First-principles data

1. Be2SnSiAs4 [I-4]: r²SCAN volume of the conventional unit cell 328.9 Å³, number of formula units Z 2
2. BiIn2Sb3Te9 [Cm]: r2SCAN+D3(BJ) unit cell volume 980.4 Å³, number of atoms in the cell 30